Calculated properties

[WC] Ru3W (space group Pmmn) (remark: doubtful: it includes the strain energy of another functional's geometry): energy relative to the P63/mmc phase = 15.51 meV per atom